compound	symmetry	theory	density of states at the Fermi energy [per eV per atom]
hexagonal Nb4CuC2S	P-6m2	r²SCAN	0.27